Simulation summary

[HSE06+SOC] rhombohedral Cd2BaLi2Ge2 (space group R-3m), mobile holes (h⁺): Seebeck coefficient at 300 K (doping 1e+18 per cm³) = -13 μV/K, Seebeck coefficient at 300 K (doping 1e+19 per cm³) = -13 μV/K, Seebeck coefficient at 300 K (doping 1e+20 per cm³) = -13 μV/K